[r2SCAN] Co5Ge3La [No. 63]: states at the Fermi level = 0.37 per eV per atom
[r2SCAN] Au5PdZn8 [No. 82]: states at the Fermi level = 0.29 per eV per atom
[r2SCAN] Au3Ba2Ga4Zn [No. 115]: states at the Fermi level = 0.54 per eV per atom
[r2SCAN] In3Ga7 [C2/m]: states at the Fermi level = 0.37 per eV per atom
[r2SCAN] MnFeB [P-1]: states at the Fermi level = 0.39 per eV per atom
[r2SCAN] B2 NiSi [Pm-3m]: states at the Fermi level = 0.21 per eV per atom
[r2SCAN] Ag5S6Sb [No. 12]: states at the Fermi level = 0.44 per eV per atom
[r2SCAN] AuRuTa [No. 107]: states at the Fermi level = 0.089 per eV per atom
[r2SCAN] Ba3Ga2Pd [No. 15]: states at the Fermi level = 0.47 per eV per atom
[r2SCAN] Au3InLa [No. 63]: states at the Fermi level = 0.49 per eV per atom
[r2SCAN] BW2 [No. 140]: states at the Fermi level = 0.54 per eV per atom
[r2SCAN] CdPd2Sc [No. 225]: states at the Fermi level = 0.56 per eV per atom